First-principles data

[r2SCAN meta-GGA] Li3Cu4Si2 (space group P-3m1): ΔH_f = -0.21 eV/atom
[r2SCAN meta-GGA] Fe7Co (space group P2/m): ΔH_f = -0.05 eV/atom
[r2SCAN meta-GGA] HfTi2TaN4 (space group P-3m1), spin polarisation off: ΔH_f = -1.73 eV/atom
[DFT (PBEsol)] HfVGe4 (space group C2/m): ΔH_f = -0.28 eV/atom
[r²SCAN+rVV10] C13H18N2O4 (space group P-1): ΔH_f = -0.25 eV/atom
[r2SCAN meta-GGA] ordered HfSn0.5Ge0.5O4 (space group I-42m): ΔH_f = -2.75 eV/atom
[r2SCAN meta-GGA] Sr2CaF7 (space group C2/m): ΔH_f = -3.76 eV/atom
[r²SCAN+rVV10] C10H12FNO3 (space group P21): ΔH_f = -0.40 eV/atom
[DFT-LDA] SiTe2 (space group P63/mmc): ΔH_f = 0.20 eV/atom
[DFT (PBEsol)] La4Ru4SiGe3 (space group I4mm): ΔH_f = -0.72 eV/atom
[PET-MAD-S 1.6 (machine-learned potential)] In2Sn (space group Fm-3m): ΔH_f = 0.08 eV/atom
[r²SCAN+SOC] W5NbAl2 (space group P-4m2): ΔH_f = -0.12 eV/atom
[rVV10] C10H6Cl2AuI4N2 (space group P-1): ΔH_f = -0.06 eV/atom
[DFT (PBEsol)] LaAu2ZnAl2 (space group P-3m1): ΔH_f = -0.57 eV/atom
[r2SCAN meta-GGA] CoRh2Pt (space group I-4m2): ΔH_f = -0.04 eV/atom
[r²SCAN+rVV10] NaSc5Te8 (space group C2/m): ΔH_f = -1.39 eV/atom
[HSE06 hybrid DFT] Pb2ZnSSe2 (space group Imm2): ΔH_f = -0.52 eV/atom
[r2SCAN meta-GGA] ZrSi2N4 (space group Pbca): ΔH_f = -1.41 eV/atom
[rev-vdW-DF2] Nb6SbAl (space group Pm-3) (remark: doubtful: it includes the strain energy of another functional's geometry): ΔH_f = -0.21 eV/atom
[mBEEF] SrCa2TeSe2 (space group Cm) (remark: doubtful: it includes the strain energy of another functional's geometry): ΔH_f = -2.08 eV/atom
[DFT (PBEsol)] KAsTe3 (space group Immm): ΔH_f = -0.20 eV/atom
[SCAN+rVV10] RuAg2O2F4 (space group C2/m): ΔH_f = -1.30 eV/atom
[r²SCAN+rVV10] ordered InTe0.5Se2.5 (space group P1): ΔH_f = -0.39 eV/atom
[DFT-LDA] BaIrGe (space group P4/nmm) (remark: doubtful: it includes the strain energy of another functional's geometry): ΔH_f = -0.62 eV/atom